Formula  Space group  Theory  Remark  Result
hexagonal FrNiI$_3$  P6$_3$/mmc, No. 194  r2SCAN+U+rVV10  -  field gradient Vzz (Fr) 8.44 ×10²¹ V/m²; field gradient's asymmetry (Fr) 0.01; field gradient Vzz (Ni) 0.41 ×10²¹ V/m²; field gradient's asymmetry (Ni) 0.11; quadrupole coupling size (Ni) 1.60 MHz; highest NQR line (Ni) 0.800 MHz
orthorhombic Ag$_6$Zn$_6$Sn  Immm, No. 71  r²SCAN  -  field gradient Vzz (Sn) 12.7 ×10²¹ V/m²; field gradient's asymmetry (Sn) 0.27
rhombohedral Sn$_3$S$_4$  R$\bar{3}$m, No. 166  r2SCAN+rVV10  has imaginary modes; without LO-TO splitting  highest zone-center phonon frequency 286 cm⁻¹
CoRhZnGe  F-43m  r2SCAN + SOC  -  magnetic anisotropy constant -0.49 MJ/m³; magnetic anisotropy energy -0.15 meV per magnetic atom